{"compound": "C40 chromium disilicide", "space_group": "P6222", "system": "chromium 2p core state, reference: chromium, in space group 229", "method": "r2SCAN", "binding energy with respect to the top of the valence band [eV]": 574.01, "core-electron binding energy shift (ΔCEBE) [eV]": -0.25, "initial-state contribution to the core-level shift [eV]": -0.44, "core-level shift due to final-state effects [eV]": 0.19}
{"compound": "low-temperature orthorhombic La2NiO4", "system": "oxygen 1s core state, reference: IrO2, in space group 136", "method": "r2SCAN", "binding energy with respect to the top of the valence band [eV]": 529.13, "core-electron binding energy shift (ΔCEBE) [eV]": -0.87, "initial-state contribution to the core-level shift [eV]": -1.97, "core-level shift due to final-state effects [eV]": 1.09}